monoclinic BiAlSe (P2_1/m, monoclinic) by r2SCAN+rVV10 → calculated monolayer energy gap 1.43 eV, calculated monolayer direct band gap 1.46 eV, calculated monolayer band gap with spin-orbit coupling 1.12 eV
monoclinic TlAg2RuBr8 (P2/m, monoclinic) by r2SCAN+rVV10 → calculated monolayer energy gap 0.00 eV
orthorhombic YGaS3 (Ama2, orthorhombic) by DFT-HSE06 → calculated monolayer energy gap 3.04 eV
TlYI4 (C2/m) by DFT-HSE06 → calculated monolayer energy gap 2.69 eV
tetragonal LiTcO2F4 (P-42_1m, tetragonal) by DFT-HSE06 → calculated monolayer energy gap 4.22 eV